Sr2ZrMnO6 (strontium zirconium manganese oxide) (P4/mmm) by HSE06 (remark: not the ground state) → magnetic moment 3.0 μB/formula unit
AgCuZnSiSe4 (I-4) by HSE06 → magnetic moment 0.00 μB/formula unit
Ga24HfGe5O48 (P2/m) by r²SCANh → magnetic moment 0.00 μB/formula unit
Ni3Ti2Te3O16 (Cm) by r²SCAN+U → magnetic moment 0.00 μB/formula unit
Pd5Se4 (palladium selenide) (P2_1/c) by r2SCAN → magnetic moment 0.00 μB/formula unit
Ni5GeO4(BO3)2 (Pmc2_1) by r²SCAN+U (remark: the magnetic order is undecided) → magnetic moment 2.00 μB/formula unit
LiMgVO4 (I212121) by r2SCAN → magnetic moment 0.00 μB/formula unit
TiVSTe3 (P3m1) by HSE06 (remark: another spin order may be lower) → magnetic moment 1.68 μB/formula unit
Ca2Hg9Zn8 intermetallic (R-3m) by r2SCAN → magnetic moment 0.00 μB/formula unit
CsRbMgHg2Te4 (Ima2) by r²SCAN+rVV10 → magnetic moment 0.00 μB/formula unit
MgVPBr (P4/mmm) by r2SCAN → magnetic moment 0.00 μB/formula unit
Cd4Ta2O9 (cadmium tantalum oxide) (P-3c1) by r2SCAN → magnetic moment 0.00 μB/formula unit